Simulation summary

## CaRu4Sn6 (I-42m)
PET-OMAD-S (machine-learned potential) results
unit cell volume: 457.3 Å³
number of formula units Z: 2
volume per atom: 20.79 Å³

## Cs2TiF6 (Fm-3m)
HSE06 results
unit cell volume (36 atoms): 767.5 Å³

## tetragonal LaW$_{2}$SiGeC (P4mm)
PET-OMat-S (machine-learned potential) results
unit cell volume: 101.7 Å³
number of atoms in the cell: 6

## tetragonal In$_{4}$AsP$_{3}$ (I$\bar{4}$2m)
HSE06 results
unit cell volume: 421.9 Å³
number of formula units Z: 2